alpha-Bi2Se3 | PBE+D3(BJ) | unit cell volume (hexagonal axes, Z = 3): 422.8 Å³ | volume per atom: 28.19 Å³
Al6Ni2Ru [P-3m1, no. 164] | LAK | volume of the unit cell: 142.4 Å³ | number of formula units Z: 1
Ag2MgSnTe4 [C2, no. 5] | PET-MAD-S 1.6+D3(BJ) (machine-learned potential) | unit cell volume (16 atoms): 527.4 Å³ | volume per atom: 32.97 Å³
monoclinic As2Se3 [P21/c] | MACE-MPA-0+D3(BJ) (machine-learned potential) (remark: doubtful: it relaxed to a cell whose proportions differ from the given one's by over 8%) | unit cell volume: 512.3 Å³ | number of atoms in the cell: 20
Bi2MnTe4 [R-3m, no. 166] | vdW-DF3-opt2 | unit cell volume (hexagonal axes, 21 atoms): 658.1 Å³ | volume per atom: 31.34 Å³
rammelsbergite (As2Ni) | PET-MAD-S 1.6 (machine-learned potential) | volume of the unit cell (Z = 2): 97.88 Å³
C15 LuRh2 [Fd-3m] | DFT-PBE | unit cell volume (Z = 8): 417.6 Å³
MgZnSnSe4 [Aem2] | DFT-PBEsol | cell volume: 739.1 Å³ | number of atoms in the cell: 28